DFT results

Sc<sub>3</sub>Y<sub>2</sub>O<sub>7</sub> (C2/m)
functional: r²SCAN
contrast of the reflectance between polarisations at 633 nm: 34 points
mean ε2 of the transitions between bands from 800 to 2500 nm: 3.2
mean absorption of a small sphere in water from 700 to 1350 nm: 20.1 μm² per μm³
mean absorption of a small sphere in water from 400 to 700 nm: 6.6 μm² per μm³

InLaCaO<sub>2</sub> (I4mm)
functional: r²SCAN
contrast of the reflectance between polarisations at 633 nm: 77 points
mean ε2 of the transitions between bands from 800 to 2500 nm: 4.2
mean absorption of a small sphere in water from 700 to 1350 nm: 9.4 μm² per μm³
mean absorption of a small sphere in water from 400 to 700 nm: 30.1 μm² per μm³